r²SCAN with HSE06 band edges gives a magnesium monovacancy (V_Mg) in CaMgAsO4F [C2/c, #15] (in the growth environment that most promotes this defect) a ΔEf(q = +1) with the Fermi energy at the VBM of 3.95 eV, a ΔEf(q = 0) with the Fermi energy at the VBM of 5.64 eV, a ΔEf(q = -1) with the Fermi energy at the VBM of 6.42 eV and a ΔEf(q = -2) with the Fermi energy at the VBM of 8.68 eV.

LDA gives Ag4Ga [I-42m] a density of electronic states g(E) within roughly 0.2 eV on either side of the Fermi level of 0.426 states/eV per atom.

r²SCAN+rVV10 predicts that the (10-11) face of zinc gallium chromium telluride (Zn2GaCr3Te8) [R-3m, #166] (half a layer of Cr termination above Zn) has a tensile surface stress τ averaged over in-plane directions of -0.1 N/m.

r2SCAN gives intermetallic Mg5Ga2Sn2 [Cmce, #64] a reflectivity (450 nm) of 73 %, a reflectivity (550 nm) of 75 %, a reflectivity (633 nm) of 77 % and a reflectivity (650 nm) of 77 %.

HSE06 gives BiBa4PO [I4mm, #107] a high-frequency dielectric constant of 7.68, an optical index n of 2.77, an optical anisotropy Δn of 0.087, an optical reflectivity at photon energies below Eg of 0.221 and an electronic polarisability of 39.9 Å³ per formula unit.

r²SCAN+rVV10 gives VHSe [P2_1/m, #11] a ρλ figure of merit along the worst transport axis of 465 ×10⁻¹⁶ Ω m².

PBEsol gives ZrTiRh [P4/nmm] a lowest optical-branch frequency at the BZ center (negative for an imaginary mode) of 93.73 cm^-1.

r²SCAN+SOC predicts that Cs2Ni3Se4 [Fmmm] (remark: The undoped crystal's own electrons and holes change the coefficient by 10 μV/K or more up to 10¹⁸ per cm³ at 600 K and up to 10¹⁹ at 900 K, and the second set's often at heavier doping and lower temperature too. Those values, of which some even have their sign reversed, hang on the gap, and on giving electrons and holes the same relaxation time. r2SCAN usually makes a gap too narrow. HSE06 gives these bands a gap of 1.93 eV) has a thermoelectric power of the undoped crystal at 600 K of -187 μV K⁻¹ and a thermoelectric power of the undoped crystal at 900 K of -201 μV K⁻¹.

r²SCAN shifted to the HSE06 gap gives Li4ReO5 [P-1] a RI (long-wavelength limit) of 2.17, a high-frequency dielectric constant of 4.70, a refractive index at 589 nm of 2.25, a long-wavelength birefringence of 0.178, a birefringence at a wavelength of 589 nm of 0.655 and an optical absorption edge at 1 μm⁻¹ (direct transitions only) of 1.81 eV.

r²SCAN+rVV10 predicts that C12H12O2 [P2_1/c, #14] has a hole effective mass at 3 degrees from the crystallographic c direction of 2.3 m₀ and a hole effective mass at 3 degrees from the direction perpendicular to the bc plane of 3.5 m₀.

PBEsol gives AlGa5N2Sb4 [C2, #5] an E_f of -0.13 eV per atom.

r2SCAN gives a rhenium substitutional on indium (Re_In) in amorphous InGaZnO4 (site average) (remark: the same calculation in HSE06 failed its lab check; a learned potential made the glass) a (+3/+2) thermodynamic transition level above the valence band edge of 1.05 eV and a (+2/+1) thermodynamic transition level above the valence band edge of 1.77 eV.

r²SCAN+SOC predicts that holes in magnesium palladium fluoride (MgPdF6) [R-3, #148] (remark: The holes are so heavy that they may hop rather than move in bands, which the calculation assumes) has an absolute Seebeck coefficient S(T = 900 K) at doping level N = 1e+18 cm⁻³ of 872 μV K⁻¹, an absolute Seebeck coefficient S(T = 900 K) at doping level N = 1e+19 cm⁻³ of 674 μV K⁻¹, an absolute Seebeck coefficient S(T = 900 K) at doping level N = 1e+20 cm⁻³ of 476 μV K⁻¹ and an absolute Seebeck coefficient S(T = 900 K) at doping level N = 1e+21 cm⁻³ of 277 μV K⁻¹.

r2SCAN gives Nb4Pt5Sn5 [I-4] an electron effective mass in the ab plane of 1.1 m₀ and an electron effective mass along c of 0.38 m₀.

r2SCAN gives Gd2OS2 [P2_1/c, #14] an rms displacement of Gd along the a axis at 298 K of 0.078 Å, an rms displacement u_rms of Gd along [010] at T = 298 K of 0.076 Å, a root mean square atomic displacement (Gd, ∥ c, 298 K) of 0.077 Å, an rms displacement of O along the a axis at 298 K of 0.080 Å, an rms displacement u_rms of O along [010] at T = 298 K of 0.080 Å and a root mean square atomic displacement (O, ∥ c, 298 K) of 0.082 Å.

r2SCAN gives Gd2Pd2O7 [Fd-3m] a principal EFG component Vzz at the Gd site of -20.2 ×10²¹ V/m², a gadolinium electric field gradient (EFG) asymmetry parameter of 0.00, a Gd quadrupolar coupling constant CQ (absolute value) of 620 MHz and a highest Gd NQR frequency of 310 MHz.

r²SCAN+U+rVV10 predicts that MnBiO2Cl [P2_1/m, #11] has an in-plane electron effective mass of 0.67 m₀, a density of states effective mass for electrons of 0.90 m₀, a conduction-band effective DOS at 300 K of 2.1e+19 per cm³, an energy offset of the next same-spin conduction band of 0.32 eV, a hole mass of 8.5 m₀ and an in-plane hole mass of 5.9 m₀.

r²SCAN+rVV10 gives rubidium scandium gallium bromide (Rb2ScGaBr6) [R-3, #148] an electron effective mass m* of 2.00 m₀.

r2SCAN gives hafnium palladium antimonide (Hf2Pd9Sb) [P4/mmm, #123] a G of 75.7 GPa, a Young's modulus (Y) of 199 GPa, a Poisson's ratio σ of 0.32, a calculated density of 12.5 g/cm³, a bulk modulus (K) of 180 GPa and a universal elastic anisotropy (AU) of 0.17.

r²SCAN+SOC predicts that intermetallic PtCu2In [I-4m2, #119] has an E_f of -0.23 eV per atom.

r2SCAN gives a dilute Si solute in SrNi2P2 [I4/mmm] (remark: it replaces P) an enthalpy of solution at saturation of 1.22 eV and a volume change of 1.5 Å³ per solute atom.

r²SCAN+rVV10 gives K8P2Po [Immm, #71] a nearest-neighbour spacing d(K–K) of 3.28 Å, a shortest K–P bond length of 3.31 Å and a shortest K–Po bond length of 3.59 Å.

r²SCAN+rVV10 gives intermetallic Sr2Pd2Sn [Fdd2, #43] a calculated density of 6.62 g/cm³, an energy above the convex hull of competing phases of -16 meV atom⁻¹, a cohesive energy of 4.03 eV per atom and a DOS at the Fermi level of 0.09 per eV per atom.

r²SCAN+rVV10 predicts that BaAs2O6 [C2] (temperature: 300) has a maximum directional lattice thermal conductivity at 300 K from the Boltzmann transport equation with r2SCAN of 0.90 W m-1 K-1, a directionally averaged lattice thermal conductivity κl at 300 K for a monoisotopic composition (Peierls–Boltzmann equation, r2SCAN) of 0.80 W m-1 K-1, a 4-phonon to total scattering rate ratio for heat-carrying modes (phonon BTE, r2SCAN, 300 K) of 22.0 %, a r2SCAN BTE mean free path Λ50 at 50% thermal conductivity accumulation at 300 K of 7.9 nm, a κL along a at 300 K (BTE, r2SCAN) of 0.90 W m-1 K-1 and a lattice thermal conductivity along the b axis at 300 K (BTE, r2SCAN) of 0.74 W m-1 K-1.